First-principles data

[r²SCAN+rVV10 with HSE06 band edges] C2/m Ga2O3(100) on I4/mmm Ba2ZrO4(001): valence band lineup (Ga₂O₃ measured from Ba₂ZrO₄) = -1.07 eV, conduction band lineup (Ga₂O₃ measured from Ba₂ZrO₄) = -1.51 eV
[r²SCAN+rVV10 with HSE06 band edges] P63/mmc MoS2(0001) on Pnna SnWO4(010): valence band lineup (MoS₂ measured from SnWO₄) = -0.22 eV, conduction band lineup (MoS₂ measured from SnWO₄) = -0.55 eV
[r²SCAN+rVV10 with HSE06 band edges] F-43m ZnTe(110) on R-3m RbTmS2(10-14) (remark: 4f levels left out): valence band lineup (ZnTe measured from RbTmS₂) = 0.989 eV, conduction band lineup (ZnTe measured from RbTmS₂) = -0.160 eV
[r²SCAN+rVV10 with HSE06 band edges] Pnma LaYO3(110) on P63mc InN(10-10): valence band lineup (LaYO₃ measured from InN) = -1.35 eV, conduction band lineup (LaYO₃ measured from InN) = 4.32 eV
[r²SCAN+rVV10 with HSE06 band edges] C2/m Ga4GeO8(20-1) on P63mc MgTe(11-20), fit 4: valence band lineup (Ga₄GeO₈ measured from MgTe) = -2.55 eV, conduction band lineup (Ga₄GeO₈ measured from MgTe) = -1.41 eV
[r²SCAN+rVV10 with HSE06 band edges] Ba₃V₂O₈(011̄2) grown on PbZrO₃(100): valence band lineup (Ba₃V₂O₈ measured from PbZrO₃) = -1.35 eV, conduction band lineup (Ba₃V₂O₈ measured from PbZrO₃) = 0.46 eV
[r²SCAN+rVV10 with HSE06 band edges] BaO(100) grown on CuInSe₂(101), fit 2: valence band lineup (BaO measured from CuInSe₂) = -0.450 eV, conduction band lineup (BaO measured from CuInSe₂) = 2.04 eV
[r²SCAN+rVV10 with HSE06 band edges] P41212 TeO2(100) on P21 Te2O5(100): valence band lineup (TeO₂ measured from Te₂O₅) = 0.926 eV, conduction band lineup (TeO₂ measured from Te₂O₅) = 1.72 eV
[r²SCAN+rVV10 with HSE06 band edges] BiOF(001) grown on rhombohedral MoS₂(0001): valence band lineup (BiOF measured from MoS₂) = -1.59 eV
[r²SCAN+rVV10 with HSE06 band edges] P-3m1 CaMg2N2(10-11) on I-42d CdSiAs2(110): valence band lineup (CaMg₂N₂ measured from CdSiAs₂) = -0.584 eV, conduction band lineup (CaMg₂N₂ measured from CdSiAs₂) = 1.27 eV
[r²SCAN+rVV10 with HSE06 band edges] P-4m2 InGaSb2(100) [zincblende (110)] on R-3m KPrTe2(10-14) (remark: 4f levels left out): valence band lineup (InGaSb₂ measured from KPrTe₂) = 0.90 eV, conduction band lineup (InGaSb₂ measured from KPrTe₂) = -0.59 eV
[r²SCAN+rVV10 with HSE06 band edges] InSe(0001) (P6₃/mmc) grown on Ge₂As₂Te₅(0001): valence band lineup (InSe measured from Ge₂As₂Te₅) = -0.825 eV, conduction band lineup (InSe measured from Ge₂As₂Te₅) = -0.155 eV
[r²SCAN+rVV10 with HSE06 band edges] cubic ZnS(110) grown on TiNiSn(110): valence band lineup (ZnS measured from TiNiSn) = -1.68 eV, conduction band lineup (ZnS measured from TiNiSn) = 1.12 eV
[r²SCAN+rVV10 with HSE06 band edges] Pnma LaAsTe(001) on Fm-3m BaO(100): valence band lineup (LaAsTe measured from BaO) = 1.99 eV, conduction band lineup (LaAsTe measured from BaO) = -0.78 eV
[r²SCAN+rVV10 with HSE06 band edges] Fd-3m Y2Ti2O7(110) on F-43m CdS(110): valence band lineup (Y₂Ti₂O₇ measured from CdS) = -1.15 eV, conduction band lineup (Y₂Ti₂O₇ measured from CdS) = 1.24 eV
[r²SCAN+rVV10] ZnSiAs₂(100) grown on CuBr(100), fit 2 (remark: this method missed its lab check): valence band lineup (ZnSiAs₂ measured from CuBr) = -0.65 eV, conduction band lineup (ZnSiAs₂ measured from CuBr) = -0.19 eV